First-principles data

crystal, space group, theory, remark, result
PrPm3Sm2N6, C2/m, r2SCAN meta-GGA, -, unit cell volume 399.1 Å³; number of formula units Z 2
ReGa, P213, PET-OMat-S (machine-learned potential), -, unit-cell volume 120.2 Å³; number of atoms in the cell 8
TiMo3, Immm, HSE06 hybrid DFT, -, cell volume V (Z = 2) 122.6 Å³; volume per atom 15.33 Å³
Mg2ZnO3, Cmc21, HSEsol, -, unit cell volume 278.2 Å³; number of atoms in the cell 24; volume per atom 11.59 Å³
PdAuIn2, Cmcm, r2SCAN+rVV10, -, cell volume V 302.2 Å³; number of atoms in the cell 16; volume per atom 18.89 Å³
Sn2TaO6, P2/c, r2SCAN+rVV10, -, unit cell volume 446.4 Å³; number of atoms in the cell 36
HoHgCd, Immm, r2SCAN meta-GGA, -, unit cell volume 281.9 Å³; number of atoms in the cell 12
La2RhSn4, Amm2, DFT (PBEsol), -, volume of the unit cell (14 atoms) 363.8 Å³
TaWMo2P4, Pmm2, RPBE, -, unit-cell volume 121.2 Å³; number of atoms in the cell 8
NaHoS2, R-3m, r2SCAN meta-GGA, not the ground state, unit-cell volume (hexagonal axes) 268.9 Å³; number of atoms in the cell 12
HgPb4S5, R-3m, vdW-DF-cx, -, volume of the conventional unit cell (hexagonal axes) 756.8 Å³; number of formula units Z 3
IrCoZnGa, F-43m, SCAN+rVV10, -, conventional cell volume 196.9 Å³; number of atoms in the cell 16
GdBi3O6, P2/c, r2SCAN meta-GGA, -, cell volume V (20 atoms) 351.4 Å³; volume per atom 17.57 Å³
ZrCl4, P2/c, vdW-DF-cx, -, volume of the conventional unit cell 271.9 Å³; number of atoms in the cell 10
CuZn3, P63/mmc, r2SCAN meta-GGA, -, volume of the conventional unit cell (8 atoms) 105.0 Å³; volume per atom 13.12 Å³
ZrNBr, P4/nmm, DFT (PBEsol), -, unit cell volume (6 atoms) 117.0 Å³
Nb3CrC4, Pm-3m, HISS, -, unit-cell volume 85.19 Å³; number of atoms in the cell 8; volume per atom 10.65 Å³
SnSi3O8, P3, r2SCAN meta-GGA, -, unit cell volume 209.8 Å³; number of formula units Z 1
Tl4F3Br, Pmmm, vdW-DF-cx, -, volume of the conventional unit cell (8 atoms) 205.8 Å³; volume per atom 25.73 Å³
Cs3RbTe2, P-4m2, r2SCAN+D3(BJ), -, conventional cell volume (6 atoms) 340.5 Å³
GdMn3V4O12, Im-3, r2SCAN meta-GGA, -, volume of the unit cell 408.4 Å³; number of atoms in the cell 40; volume per atom 10.21 Å³
beta-FeMoO4, -, r2SCAN+U+rVV10, -, conventional cell volume (Z = 8) 653.3 Å³
Nb3MoC2N2, P3m1, PET-OMat-S (machine-learned potential), -, volume of the unit cell 86.98 Å³; number of atoms in the cell 8; volume per atom 10.87 Å³
Mn3NiZn4, Cmmm, WC, -, volume of the unit cell 200.0 Å³; number of formula units Z 2; volume per atom 12.50 Å³